With PBEsol, we obtain for face-centered cubic platinum a cell volume of 60.20 Å³ and a number of atoms in the cell of 4. Calculations on Ti4TaTc4 (space group I4mm, no. 107) with LDA yield a unit-cell volume (18 atoms) of 260.5 Å³ and a volume per atom of 14.47 Å³.